Task: estimate the r2SCAN+U, quasi-harmonic to first order result for Cu₂Ac₂O₅ (Pbam).
Answer: mean linear thermal expansion at 300 K by r2SCAN+U 12.7 10⁻⁶/K, mean linear thermal expansion from 300 to 1000 K by r2SCAN+U 13.8 10⁻⁶/K, mean Grüneisen parameter at 300 K by r2SCAN+U 1.93 and thermal pressure coefficient at 300 K by r2SCAN+U 5.07 MPa/K